formula & symmetry & theory & result \\
\hline
monoclinic ordered Hf$_{0.5}$Ti$_{0.5}$GeSi & C2 & PET-OMAD-S (machine-learned potential) & unit cell volume (12 atoms) 187.9 Å³ \\
tetragonal CaLaCoO$_4$ & I4mm & r2SCAN+U & unit cell volume (14 atoms) 169.5 Å³ \\
trigonal ordered W$_{0.5}$Mo$_{0.5}$S$_{1.5}$Se$_{0.5}$ & P3m1 & DFT-LDA & unit cell volume 105.4 Å³; number of atoms in the cell 6; volume per atom 17.57 Å³ \\
SrGdAu2Sb2 & P63/mmc & r2SCAN+rVV10 & unit cell volume 314.3 Å³; number of atoms in the cell 12 \\
tetragonal PbBrCl & P4/nmm & DFT (r2SCAN) & unit cell volume (Z = 2) 180.5 Å³ \\
tetragonal Sc$_2$CoRuC$_4$ & P-4m2 & hybrid DFT (HSE06) & unit cell volume 85.82 Å³; number of atoms in the cell 8; volume per atom 10.73 Å³ \\
ZrW2MoSe3S5 & Pm & r2SCAN+D3(BJ) & unit cell volume 239.0 Å³; number of atoms in the cell 12 \\
monoclinic Ba$_3$SrS$_2$H$_4$ & Cm & PET-MAD-S 1.6 (machine-learned potential) & unit cell volume 488.5 Å³; number of formula units Z 2 \\
hexagonal Pt$_2$Si$_3$ & P6$_3$/mmc & DFT (PBEsol) & unit cell volume (10 atoms) 158.0 Å³ \\
monoclinic WMoS$_3$Te & Pm & r2SCAN+D3(BJ) & unit cell volume 239.7 Å³; number of formula units Z 2; volume per atom 19.98 Å³ \\
tetragonal K$_2$CaP$_4$O$_{12}$ & I-4 & DFT (r2SCAN) & unit cell volume 545.7 Å³; number of atoms in the cell 38 \\
ScAlO3 & C2/m & SevenNet-l3i5+D3(BJ) (machine-learned potential) & unit cell volume (Z = 4) 226.5 Å³ \\
In2O3 & Pbcn & r2SCAN+rVV10 & unit cell volume (Z = 4) 245.0 Å³ \\
YZr2Te3 & Pmmn & r2SCAN+rVV10 & unit cell volume (24 atoms) 621.4 Å³ \\
trigonal CuBeSi$_3$ & P3m1 & DFT (r2SCAN) & unit cell volume (Z = 12) 951.0 Å³ \\
orthorhombic GaIn$_3$As$_4$ & Pmm2 & revTPSS & unit cell volume 216.7 Å³; number of formula units Z 1 \\
monoclinic SnWSe$_4$ & P2/m & rev-vdW-DF2 & unit cell volume 143.9 Å³; number of formula units Z 1 \\
orthorhombic RbCu$_2$VS$_4$ & Ama2 & DFT (r2SCAN) & unit cell volume 734.4 Å³; number of formula units Z 4; volume per atom 22.95 Å³ \\
orthorhombic CaV$_2$O$_5$ & Pmmn & r2SCANh & unit cell volume (16 atoms) 198.6 Å³ \\
tetragonal V$_2$MoPd & P4/nmm & MACE-MPA-0 (machine-learned potential) & unit cell volume (8 atoms) 116.6 Å³; volume per atom 14.58 Å³ \\
trigonal GaB$_3$As$_3$Sb & P3m1 & BLYP & unit cell volume 145.9 Å³; number of formula units Z 1; volume per atom 18.24 Å³ \\
cubic AgCo$_4$Se$_8$ & F-43m & DFT (r2SCAN) & unit cell volume 1022 Å³; number of atoms in the cell 52; volume per atom 19.65 Å³ \\
tetragonal Ni$_2$AuIn & P4/mmm & DFT (PBEsol) & unit cell volume (4 atoms) 56.80 Å³; volume per atom 14.20 Å³ \\
gamma-TiCu & P4/nmm & DFT (PBE) & unit cell volume (Z = 2) 57.92 Å³ \\